- Cd3ZnSe4 (C2/m, monoclinic): HSE06 hybrid DFT theoretical band gap 0.71 eV
- K2Cr2TiS6 (C2/m, monoclinic): r2SCAN meta-GGA energy above hull 0.0 meV/atom, cohesive energy 4.20 eV/atom, density 2.93 g/cm³
- C6H5FN2O4 (Pc, monoclinic): r2SCAN+rVV10 field gradient Vzz (F) 29.2 ×10²¹ V/m², field gradient's asymmetry (F) 0.12
- a-Si10As15Te75 (at.%): r2SCAN+rVV10 (remark: a learned potential made the glass; this method failed its lab check; its conductivities tend to be low) Allen-Feldman thermal conductivity (100 K) 0.115 W/(m K), Allen-Feldman thermal conductivity (150 K) 0.119 W/(m K), Allen-Feldman thermal conductivity (200 K) 0.120 W/(m K), Allen-Feldman thermal conductivity (250 K) 0.121 W/(m K), Allen-Feldman thermal conductivity (400 K) 0.121 W/(m K), Allen-Feldman thermal conductivity (500 K) 0.122 W/(m K)